With r²SCAN, we obtain for ordered Mg₀.₇₅Zn₀.₂₅O (#123) an average linear TEC at T = 100 K of 3.3 ×10⁻⁶ K⁻¹, an average linear TEC at T = 200 K of 8.7 ×10⁻⁶ K⁻¹, an average linear TEC at room temperature of 11.2 ×10⁻⁶ K⁻¹, an average linear TEC at T = 400 K of 12.4 ×10⁻⁶ K⁻¹, an average linear TEC at T = 500 K of 13.1 ×10⁻⁶ K⁻¹ and an average linear TEC at T = 700 K of 13.6 ×10⁻⁶ K⁻¹.